Task: estimate the DFT (r2SCAN) result for Rb3KCu2Sb2 in No. 6.
Answer: volume of the conventional unit cell 283.1 Å³ and number of formula units Z 1

Task: estimate the DFT (LDA) result for NbIr2Al in Fm-3m.
Answer: volume of the conventional unit cell 236.2 Å³ and number of atoms in the cell 16

Task: estimate the SevenNet-l3i5 (machine-learned potential) result for TaMo2CrN2 in No. 99.
Answer: volume of the conventional unit cell 71.08 Å³ and number of formula units Z 1

Q: What does DFT (r2SCAN) give for In2Bi in No. 194?
A: The volume of the conventional unit cell (Z = 2) is 173.9 Å³ and the volume per atom is 28.98 Å³.

Q: What does DFT (r2SCAN) give for Ta4Ru5Sn in No. 123?
A: The volume of the conventional unit cell (Z = 1) is 159.1 Å³.

Task: estimate the MEAM (force field) result for Mn6Fe2Co in No. 71.
Answer: volume of the conventional unit cell (Z = 2) 216.0 Å³ and volume per atom 12.00 Å³

Task: estimate the DFT (r2SCAN) result for Ba3GaSn3 in No. 12.
Answer: volume of the conventional unit cell (28 atoms) 999.9 Å³

Task: estimate the DFT (r2SCAN) result for TiP-type zirconium monoarsenide in No. 194.
Answer: volume of the conventional unit cell (Z = 4) 163.9 Å³

Task: estimate the rVV10 result for MnIrCoAl in P4/nmm.
Answer: volume of the conventional unit cell 104.9 Å³, number of atoms in the cell 8 and volume per atom 13.11 Å³

Q: What does r2SCAN+rVV10 give for Sn2OS3 in No. 11?
A: The volume of the conventional unit cell (Z = 2) is 256.6 Å³.

Task: estimate the DFT-PBEsol result for Cs2Pb2Cl3Br3 in No. 115.
Answer: volume of the conventional unit cell 380.5 Å³ and number of formula units Z 1

Q: What does PET-OMAD-S (machine-learned potential) give for InAlPAs in No. 25?
A: The volume of the conventional unit cell is 96.11 Å³, the number of atoms in the cell is 4 and the volume per atom is 24.03 Å³.

Q: What does DFT (r2SCAN) give for Au2MnAl in Pmma?
A: The volume of the conventional unit cell is 130.2 Å³ and the number of formula units Z is 2.

Task: estimate the r2SCAN+rVV10 result for KAg2NbS4 in No. 121.
Answer: volume of the conventional unit cell (Z = 2) 386.4 Å³ and volume per atom 24.15 Å³

Q: What does DFT (r2SCAN) give for Zr4Mo4Al3Ga in No. 38?
A: The volume of the conventional unit cell is 434.4 Å³, the number of atoms in the cell is 24 and the volume per atom is 18.10 Å³.

Q: What does DFT-PBEsol give for Zr6N5 in No. 12?
A: The volume of the conventional unit cell (Z = 2) is 284.2 Å³.